Calculated properties

Compound  Symmetry  Theory  Remark  Result
Y₄FeTe  Pnma  DFT-r2SCAN  -  total magnetization per formula unit 0.00 Bohr magnetons
NaNiAs₃O₉  P6̄c2  DFT-r2SCAN  -  total spin moment 0.00 μB per formula unit
SrCu₂TiS₄  Ama2  r2SCAN+rVV10  -  total spin moment 0.00 μB per formula unit
FeNiHf₂O₆  R3  DFT-PBEsol  another spin order may be lower  magnetic moment per formula unit 6.0 μB